ordered LiY7Sn0.5Si7.5 (Pmm2, #25)
functional: r2SCAN
elongation ratio of the Wulff shape: 1.22
Wulff shape flatness: 1.5
Wulff area ratio A_{hkl}/A_total for the dominant form: 43 %
Wulff-averaged surface energy: 0.91 J/m2
formation energy ΔE_f for a 5 nm crystallite: -0.627 eV per atom
Wulff shape sphericity Ψ: 0.83

Sc-Zr-Rh compound Sc2ZrRh (P4/mmm, #123)
functional: r2SCAN
unscreened Drude plasma frequency ħω_p: 3.35 eV
minimum unscreened plasma energy over polarizations: 2.65 eV
lowest plasmon energy ħω_pl: 8.65 eV
quasi-static Q_LSPR (−ε_1/ε_2) at 633 nm: 0.05
percentage of solar radiation absorbed by an opaque slab: 41 %
visible light transmittance of a 10 nm film: 26 %

NiSb(PO4)2 (P21/m)
functional: r2SCAN+U
single-crystal elastic constant C46: 4.3 GPa

W (Im-3m), dilute La solute
functional: r2SCAN
remark: it replaces W
heat of solution with respect to the pure elemental solute: 4.55 eV
solution enthalpy at the solid solubility limit: 4.55 eV
volume change: 7.5 Å³ per solute atom
strongest solute–vacancy binding energy among neighboring sites: 1.87 eV

strontium nickel hafnium oxide (SrNiHf2O6) (I4/mmm, #139)
functional: r2SCAN+U
magnetization M: 0.0 μB per atom

TaMnRuPt (Pmmm)
functional: r2SCAN
plasma energy ħω_p: 3.27 eV
root mean square (RMS) electron velocity on the Fermi surface: 3.41 ×10⁵ m/s
λ × ρ_0: 18.5 ×10⁻¹⁶ Ω m²
minimum plasma frequency: 1.46 eV
largest principal value of ω_p: 4.18 eV
product of bulk resistivity and mean free path (ρ_0λ) along the optimal axis: 12.2 ×10⁻¹⁶ Ω m²

ordered HgS0.25Se0.5Te0.25 (R3m, #160), +0.75% equibiaxial strain in (10-10)
functional: PBEsol
volume per atom: 30 Å3/atom

sodium chromium vanadium telluride (Na3Cr2VTe6) (C2/m, #12)
functional: r2SCAN+rVV10
absolute local spin moment on Cr including SOC: 3.23 μB
absolute local spin moment on V including SOC: 2.30 μB
net spin magnetic moment including spin–orbit interaction: 8.21 μB per formula unit

titanium molybdenum selenide (Ti3MoSe8) (P-3m1, #164)
functional: BEEF-vdW
density of states N(E) averaged over approximately E_F ± 0.4 eV: 0.451 states/eV per atom

CaH4I2O10·4H2O (C2/c, #15)
functional: r2SCAN+rVV10
ΔE_hull: 39 meV atom⁻¹
cohesion energy: 3.52 eV per atom
calculated density: 3.32 g/cm³
heat of formation with spin-orbit effects included: -0.997 eV per atom

yttrium scandium titanium boride (YSc2Ti3B12) (P6/mmm, #191)
functional: r2SCAN
volume per atom: 10 Å3/atom

scandium platinum silicide (ScPt2Si2) (C2/m, #12)
functional: r2SCAN
single-crystal elastic constant C11: 353 GPa
single-crystal elastic constant C12: 116 GPa
single-crystal elastic constant C13: 95.4 GPa
single-crystal elastic constant C22: 244 GPa
single-crystal elastic constant C23: 137 GPa
single-crystal elastic constant C33: 242 GPa

K2AgNp2Se6 (P-1)
functional: HSE06
calculated bandgap: 0.5 eV

Cu2CdSiS4 (Pmn21, #31), Ni at the Cu position (Ni_{Cu}), growth conditions giving the lowest defect formation energy
functional: r2SCAN with HSE06 band edges
formation energy at the VBM for charge state +1: -0.26 eV
formation energy at the VBM for charge state 0: 0.56 eV
formation energy at the VBM for charge state -1: 2.56 eV

Cs2WO4 (Pnma)
functional: r2SCAN
conduction-band effective mass: 0.56 m_e

Cu2HfSe3 (P21/m)
functional: optPBE-vdW
remark: doubtful: it includes the strain energy of another functional's geometry
formation enthalpy: -0.7 eV per atom

La-Pd-Ga compound La2Pd6Ga (R-3m, #166)
functional: r2SCAN
rigidity modulus: 35.2 GPa
E-modulus: 96.1 GPa
Poisson's coefficient ν: 0.36
calculated density: 9.53 g/cm³
bulk modulus: 117 GPa
universal elastic anisotropy index: 0.24

sodium plutonium chloride (NaPu5Cl12) (C2/m, #12)
functional: r2SCAN+rVV10
net spin magnetic moment including spin–orbit interaction: 28.32 μB per formula unit

ordered Hf0.25Ti0.75N (Pm-3m, #221)
functional: r2SCAN
charge-current spin polarization P_j (majority spin positive): 0.00 %
ħω_p (minimum over directions): 7.35 eV
maximum plasma frequency over all directions: 7.35 eV
ρλ: 6.7 10⁻¹⁶ Ω m²
product of bulk resistivity and mean free path along the most favourable axis: 6.7 10⁻¹⁶ Ω m²
resistivity scaling figure of merit ρ_0 × λ (worst axis): 6.7 10⁻¹⁶ Ω m²

In(SH)S (Pmn21, #31)
functional: HSE06
calculated smallest direct band-gap energy E_g,dir: 1.97 eV
calculated E_g^SOC: 1.90 eV

Ca3Th2PuP6 (C2/m)
functional: r2SCAN+rVV10
calculated smallest direct band-gap energy E_g,dir: 0.55 eV

cesium lead chloride (Cs3Pb4Cl12) (Im-3, #204)
functional: r2SCAN+rVV10
occupied Cl 3p band center relative to the Fermi level: -2.12 eV

CsKMnF4 (I4mm)
functional: r2SCAN+U
formation enthalpy: -3.0 eV per atom

tin(II) monofluorophosphate (P21/c, #14), Sb at the Sn position (Sb_{Sn})
functional: HSE06
remark: further charges may be stable
ε(+1/0) − E_v: 3.06 eV
donor ionization energy (+1/0): 1.39 eV
acceptor ionization energy (0/−1): 3.11 eV
E_c − ε(0/−1): 1.35 eV